1. ordered SnS0.75Se0.25 (Pmmm): PBEsol formation energy -0.46 eV per atom
2. FeB2 (Pnma): r²SCAN formation energy -0.14 eV per atom
3. Sr2Pd3Pt (R-3m): r²SCAN formation energy -0.74 eV per atom
4. RbPb2Br5 (I4/mcm): rev-vdW-DF2 formation energy -1.18 eV per atom
5. La2Rh5Cu5 (Pmmm): r²SCAN formation energy -0.36 eV per atom
6. Th3Se3H3IBr2 (Cm): SevenNet-0+D3(BJ) (machine-learned potential) formation energy -1.52 eV per atom
7. Zr2Mo2C3Si (Imm2): rev-vdW-DF2 (remark: doubtful: it includes the strain energy of another functional's geometry) formation energy -0.14 eV per atom
8. WAlSe3S (Amm2): HSE06 formation energy -0.41 eV per atom
9. Sc2MgInN (P4/mmm): r²SCAN formation energy -1.06 eV per atom
10. Zn3(HPO4)(SeO3)2·H2O (P-1): r²SCAN formation energy -1.44 eV per atom
11. Nd2GeO5 (P21/c): r²SCAN formation energy -3.07 eV per atom
12. Ir2PtCuAl2 (C2): r²SCAN+rVV10 formation energy -0.51 eV per atom
13. YbPdAg4 (F-43m): r²SCAN formation energy -0.21 eV per atom
14. Ca3CoRhO6 (P-1): r²SCAN+U formation energy -2.33 eV per atom
15. LiTlSnS2 (C2/m): r²SCAN+rVV10 formation energy -0.73 eV per atom
16. Er2Ni2In (Cmmm): r²SCAN formation energy -0.59 eV per atom
17. PdCuSb2 (P-3m1): r²SCAN+SOC formation energy -0.21 eV per atom
18. HfW2TiSi4 (Pm): MACE-MPA-0 (machine-learned potential) (remark: doubtful: it relaxed to a cell whose proportions differ from the given one's by over 8%) formation energy -0.37 eV per atom
19. Ba6AuP (P-31c): r²SCAN formation energy -0.57 eV per atom
20. CdSnCl6 (R-3): r²SCAN formation energy -1.16 eV per atom
21. YHf2Re6 (Cmcm): r²SCAN formation energy -0.36 eV per atom
22. Cu3TiS4 (P-43m): r²SCAN formation energy -0.75 eV per atom
23. ordered YIn1.5Al1.5 (Pmmm): PBEsol formation energy -0.43 eV per atom
24. BaGa2As2 (R-3m): MS0 (remark: doubtful: it includes the strain energy of another functional's geometry) formation energy -0.65 eV per atom
25. InGa3Sb3As (P3m1): BEEF-vdW formation energy -0.14 eV per atom
26. Ta4Mo3Fe (Pmmm): r²SCAN formation energy -0.14 eV per atom
27. Sr5Mo2P7 (P-1): r²SCAN+rVV10 formation energy -1.01 eV per atom
28. NiAs2O4 (P42/mbc): r²SCAN+U formation energy -1.36 eV per atom
29. La4InSnO (Cmcm): r²SCAN formation energy -1.37 eV per atom
30. Ta2W2CN3 (P3m1): PBEsol formation energy -0.74 eV per atom
31. BaCd2O3 (P-3m1): PBEsol formation energy -1.50 eV per atom
32. CuAgB2S4 (I-4): PET-MAD-S 1.6+D3(BJ) (machine-learned potential) formation energy -0.44 eV per atom